PBE run on trigonal Ba3HfTi2O9 in P-3m1, no. 164 finished: unit-cell volume (15 atoms) = 203.4 Å³
r2SCAN run on cubic Ba2MgMoO6 in Fm-3m, no. 225 finished: unit cell volume (Z = 4) = 531.2 Å³
r2SCAN run on orthorhombic TiMo2Sn in Ama2, no. 40 finished: unit cell volume (Z = 4) = 267.1 Å³
r2SCAN run on tetragonal Ba2MnMoO6 in I4/mmm, no. 139 (remark: not the ground state) finished: unit cell volume = 274.0 Å³, number of atoms in the cell = 20, volume per atom = 13.70 Å³